cubic perovskite HfSrO3 / DFT-PBEsol (remark: doubtful: it includes the strain energy of another functional's geometry) / total energy with respect to the I4/mcm structure 21.60 meV per atom